First-principles data

Calculations on MoRh2 (No. 71) with PBEsol yield a lowest optical phonon frequency at Γ (imaginary shown as negative) of 142.8 cm⁻¹, a total EPC strength λ of 0.801 and a mean free path of electrons at 300 K of 3.945 nm.
Calculations on Y2Nb2Ge2C (No. 139) with r2SCAN yield a main component Vzz of the EFG tensor at Y of -8.11 ×10²¹ V/m², an electric field gradient asymmetry η at the yttrium nucleus of 0.00, a main component Vzz of the EFG tensor at Nb of -24.6 ×10²¹ V/m², an electric field gradient asymmetry η at the niobium nucleus of 0.18, a Nb quadrupolar coupling magnitude of 190 MHz and a highest NQR transition frequency for Nb of 31.7 MHz.
Calculations on C11H8CdClN3S (No. 2) with r2SCAN+rVV10 yield a stiffness matrix element C44 of 8.1 GPa, a stiffness matrix element C55 of 4.1 GPa, a stiffness matrix element C66 of 11.0 GPa, a stiffness matrix element C14 of 1.6 GPa, a stiffness matrix element C15 of 0.9 GPa and a stiffness matrix element C16 of -1.6 GPa.
Calculations on Mo incorporated on the Ti site (Mo(Ti)) in O0.6667Ti0.3333 glass (mean value for the sites sampled) with HSE06 (remark: this method missed its lab check; a learned potential made the glass) yield a vertical transition level (-1 → 0) relative to the valence band maximum of 2.71 eV and a vertical trap depth below the conduction band edge for q = -1 → 0 of 1.53 eV.
Calculations on Ba2RhCu3Sb4 (P-4m2) with r2SCAN yield a real part of the relative permittivity at 633 nm of -2.2 and an ε″(633 nm) of 7.9.
Calculations on Rb3MnF5 (No. 140) with r2SCAN+U yield an energy above the convex hull of 84 meV/atom and a crystallographic density Dx of 3.84 g/cm3.
Calculations on LaTiN2 (P4/nmm) with PBEsol yield a crystallographic density Dx of 6.38 g/cm3, an E_hull (compound itself excluded from the hull) of 63 meV/atom and a DOS(EF) of 0.34 per eV per atom.
With SevenNet-0 (machine-learned potential), we obtain for Li3BiO4 (No. 139) a lowest optical phonon frequency at Γ (imaginary shown as negative) of -128.8 cm⁻¹.